NaSbS<sub>2</sub> in No. 91; hybrid DFT (HSE06); unit-cell volume: 390.9 Å³; number of atoms in the cell: 16
MgCdZn<sub>2</sub>S<sub>4</sub> in No. 7; r2SCAN+rVV10; unit-cell volume (16 atoms): 343.0 Å³; volume per atom: 21.44 Å³
ordered Hf<sub>0.5</sub>Zr<sub>0.5</sub>O<sub>2</sub> in No. 7; PET-OMat-S+D3(BJ) (machine-learned potential); unit-cell volume (12 atoms): 139.2 Å³
PbFCl-type SrClF; DFT (r2SCAN); unit-cell volume (Z = 2): 118.7 Å³
Mg<sub>2</sub>CdHg<sub>2</sub>Te<sub>5</sub> in No. 119; MACE-MPA-0 (machine-learned potential); unit-cell volume: 721.7 Å³; number of formula units Z: 2
Ti2WC2N in P63/mmc; DFT (r2SCAN); unit-cell volume (Z = 2): 119.0 Å³; volume per atom: 9.920 Å³
Magnéli phase V<sub>4</sub>O<sub>7</sub>; r2SCAN+D3; unit-cell volume: 218.2 Å³; number of formula units Z: 2; volume per atom: 9.920 Å³
Cd<sub>2</sub>OS in No. 122; DFT (r2SCAN); unit-cell volume (Z = 4): 324.2 Å³
GeC3 in P-4m2; DFT (PBEsol); unit-cell volume: 34.26 Å³; number of formula units Z: 1; volume per atom: 8.565 Å³
triclinic Fe4LuBaO7 in P1; r2SCAN+U; unit-cell volume (13 atoms): 177.3 Å³; volume per atom: 13.64 Å³
RbKGeF6 in P312; PET-MAD-S 1.6 (machine-learned potential); unit-cell volume: 172.6 Å³; number of atoms in the cell: 9
La2NiHfO6 in P4/mmm; MACE-MPA-0 (machine-learned potential); unit-cell volume: 131.4 Å³; number of atoms in the cell: 10